When NaZnP (P4/nmm, tetragonal) is calculated with r²SCAN, the mean atomic volume is 18.5 Å³ per atom. When BAl2P2As (I-4m2, tetragonal) is calculated with SCAN, the calculated minimum direct band gap is 1.139 eV. We ran GGA-PBE on TaIr (Pmma, orthorhombic) and found that its D_calc is 19.21 g/cm3, its energy relative to the most stable decomposition products is 5 meV atom⁻¹, its cohesive energy per atom is 8.33 eV per atom and its DOS(EF) is 0.75 per eV per atom. We ran GGA-PBE on CrTiF5 (C2/m, monoclinic) and found that its net magnetic moment μ is 0.00 Bohr magnetons per atom. Measurements on CrTiF5 (phase not stated) find a saturation moment per atom of 0.243 μB (4.2 K). We ran r2SCAN+rVV10 on Na2SnS2 (Pnma, orthorhombic) and found that its D_calc is 3.18 g/cm3, its energy relative to the most stable decomposition products is 41 meV atom⁻¹ and its cohesive energy per atom is 3.37 eV per atom. When Ca2BN2(N3) (R-3m) is calculated with r²SCAN (remark: without LO-TO splitting), the highest Γ-point phonon frequency is 2203 cm-1. When CaGeH (R-3m, rhombohedral) is calculated with isotropic Eliashberg theory in PBEsol, the superconducting transition temperature from isotropic Eliashberg theory is 0.0 K. When olivine-type Mg2SiSe4 is calculated with r2SCANh, the net magnetic moment μ is 0.00 Bohr magnetons per atom.